Task: estimate the DFT (r2SCAN) result for monoclinic ZnAs (zinc monoarsenide) [#8].
Answer: ρλ along the worst axis 298 ×10⁻¹⁶ Ω m²

Q: What does hybrid DFT (HSE06) give for cubic barium zinc protactinium oxide (Ba2ZnPaO6) [#225]?
A: The calculated energy gap is 0.0 eV.

Task: estimate the r2SCAN+rVV10 result for hexagonal cesium calcium sulfide (Cs6CaS4) [#186].
Answer: Cs 5p PDOS per atom integrated over occupied states 6.0, band center ε_5p − E_VBM of occupied Cs states -8.33 eV, S 3p PDOS per atom integrated over occupied states 5.4 and band center ε_3p − E_VBM of occupied S states -0.60 eV

Q: What does hybrid DFT (HSE06) give for trigonal strontium cobalt iridium oxide (SrCoIrO6) [#149]?
A: The maximum absolute local magnetic moment on Ir (atomic-sphere integration) is 0.71 Bohr magnetons and the maximum absolute local magnetic moment on O (atomic-sphere integration) is 0.22 Bohr magnetons.

Q: What does DFT (r2SCAN) give for orthorhombic intermetallic Au4ZnAl2 [#55]?
A: The Au 5d contribution to N(EF) in states per eV per Au atom is 0.066, the Zn 3d contribution to N(EF) in states per eV per Zn atom is 0.007 and the Al 3p contribution to N(EF) in states per eV per Al atom is 0.37.

Task: estimate the hybrid DFT (HSE06) result for the (010) facet of orthorhombic barium bismuth aluminum sulfide (Ba2BiAlS5) [#62] (terminated by Ba over S, from the bulk band edges).
Answer: E_vac − E_VBM 4.5 eV

Task: estimate the hybrid DFT (HSE06) result for wolframite indium tantalate (under biaxial strain of -0.5% in the (001) plane).
Answer: calculated energy gap 5.3 eV

Task: estimate the MACE-MPA-0 (machine-learned potential) result for MgRuGa [Pmmm] (+2.4% biaxial strain in the (100) plane, other dimensions held).
Answer: lowest Γ-point phonon frequency excluding acoustic modes (imaginary reported as negative) 130.4 cm-1

Task: estimate the r2SCAN+rVV10 with HSE06 band edges result for In on Se's site in In2TeSe4 [I4/m] (in the growth that favours it most).
Answer: formation energy in the +3 charge state with the Fermi level at the valence band maximum 0.45 eV, formation energy in the +2 charge state with the Fermi level at the valence band maximum 1.09 eV and formation energy in the +1 charge state with the Fermi level at the valence band maximum 1.81 eV

Q: What does r2SCAN+U give for trigonal cesium scandium plutonium bromide (CsScPuBr6) [#149]?
A: The magnetization is 0.18 T.

Task: estimate the PET-OMAD-S (machine-learned potential) result for trigonal magnesium tin sulfide (Mg2SnS3) [#164].
Answer: E_form -1.1 eV/atom

Q: What does r2SCAN+U give for monoclinic lead manganese plutonium oxide (Pb2MnPuO6) [#12]?
A: The energy separation to the next valence band of the same spin is 0.13 eV.

Q: What does hybrid DFT (HSE06) give for Sb vacancy in ScSbSe3 [R3m] (remark: further charges may be stable)?
A: The ε(0/−) − Ev is 0.01 eV, the Ec − ε(0/−) is 1.23 eV, the ε(−/2−) − Ev is 0.04 eV, the Ec − ε(−/2−) is 1.20 eV, the ε(2−/3−) − Ev is 0.09 eV and the Ec − ε(2−/3−) is 1.15 eV.

Task: estimate the r2SCAN with HSE06 band edges result for a Se vacancy in orthorhombic terbium erbium silver selenide (TbErAg2Se4) [#35] (Wyckoff position 4e (0, 0.3, 0.28), at the chemical potential limit most favorable to the defect) (remark: further charges may be stable).
Answer: formation energy (EF = Eg/2) 2.68 eV

Task: estimate the DFT (r2SCAN) result for trigonal Hf2NiCu3AlGa [#156] (P = 2.5 GPa).
Answer: lattice parameter a 4.118 Å, length of lattice vector c 15.72 Å, density 10.11 g/cc, ⟨dNN⟩ 2.503 Å, shortest center-to-vertex distance in the Hf coordination polyhedron 2.580 Å and maximum first-shell bond length around hafnium 3.155 Å

Task: estimate the DFT (r2SCAN) result for cubic Li6O(AsO4)Br [#216].
Answer: E_hull 10 meV atom⁻¹, energy of cohesion 4.14 eV/atom and density 3.07 g/cc

Task: estimate the r2SCAN+rVV10 result for a body-centered cubic Li (111)/hexagonal MoP (10-11) stack.
Answer: ideal work of separation (W_sep) 2.65 J m-2, shortest nearest-neighbour distance across the interface 2.36 Å and work function of Li minus that of MoP -1.48 eV

Q: What does DFT (r2SCAN) give for tetragonal intermetallic Ag2Ga2Bi [#139]?
A: The stiffness coefficient c11 is 81.2 GPa, the stiffness coefficient c12 is 73.3 GPa, the stiffness coefficient c13 is 56.4 GPa, the stiffness coefficient c33 is 99.9 GPa, the stiffness coefficient c44 is 26.0 GPa and the stiffness coefficient c66 is 13.4 GPa.

Q: What does r2SCAN+rVV10 give for amorphous Hf73Lu27 oxide (remark: a learned potential made the glass)?
A: The density is 9.273 g/cc, the modulus of elasticity is 138.196 GPa, the mean cation coordination number is 6.268, the average bond distance is 2.137 Å and the ΔE_form is -3.740 eV/atom.

Task: estimate the DFT (r2SCAN) result for triclinic TaSb3O7 [#2].
Answer: r2SCAN high-frequency relative permittivity 5.32

Task: estimate the DFT (r2SCAN) result for RbNa2H3 [Immm].
Answer: nearest-neighbour bond length d(Na–H) 2.26 Å and nearest-neighbour bond length d(Rb–H) 3.07 Å

Q: What does DFT (PBEsol) give for monoclinic SnSi4Ge2C [#8]?
A: The lowest Γ-point phonon frequency excluding acoustic modes (imaginary reported as negative) is 48.30 cm-1.

Q: What does DFT (r2SCAN) give for tetragonal intermetallic TiV5Pd2 [#115]?
A: The E_form is -0.2 eV/atom.

Q: What does r2SCAN shifted to the HSE06 gap+SOC give for TlPbYCl6 [P-31c]?
A: The energy at which direct absorption first reaches 1 per micrometre is 4.22 eV, the calculated energy difference ΔE (absorption onset minus band gap) is 0.03 eV, the energy at which direct absorption first reaches 10 per micrometre is 4.51 eV, the direct absorption coefficient at 589 nm is 0.00 per μm and the maximum theoretical PV efficiency for a 0.5-micrometer-thick absorber (direct absorption only) is 0.0 %.

Task: estimate the DFT (r2SCAN) result for L12 VNi3 [Pm-3m].
Answer: total magnetic moment per atom 0.3 μ_B/atom

Task: estimate the r2SCAN with HSE06 band edges result for C on P's site in BaZnPF [P4/nmm] (in the growth that favours it most) (remark: further charges may be stable).
Answer: formation energy in the 0 charge state with the Fermi level at the valence band maximum 2.89 eV and formation energy in the -1 charge state with the Fermi level at the valence band maximum 3.53 eV

Task: estimate the DFT (r2SCAN) result for orthorhombic ordered ZrAsSe0.5S0.5 [#44].
Answer: absorptance averaged over the solar spectrum in the opaque limit 55 %, visible light transmission (VLT) through a 10 nm film 29 %, width of the photon-energy range with hyperbolic dispersion 0.24 eV and interband ε2 averaged over 800–2500 nm 11

Task: estimate the DFT (r2SCAN) result for rhombohedral nickel aluminum germanide (Ni4Al3Ge) [#146].
Answer: density of states at the Fermi level 0.24 per eV per atom

Q: What does MACE-MPA-0 (machine-learned potential) give for hexagonal Ti4AlN2S [#187]?
A: The E_form is -1.4 eV/atom.

Task: estimate the DFT (r2SCAN) result for Hf15TcO32 [Cm] (remark: the magnetic order is undecided).
Answer: total magnetic moment per atom 0.1 μ_B/atom

Task: estimate the DFT (r2SCAN) result for a Ta substitutional on Ti in tetragonal intermetallic TiNbCo4Al2 [#115] (site fraction 1/4).
Answer: electronic density of states near the Fermi level (within about 0.4 eV) 0.785 states/eV per atom

Q: What does r2SCAN+rVV10 give for orthorhombic AgF2 (silver difluoride) [#60]?
A: The one-dimensional r.m.s. amplitude of vibration of silver atoms at 0 K is 0.041 Å and the one-dimensional r.m.s. amplitude of vibration of fluorine atoms at 0 K is 0.068 Å.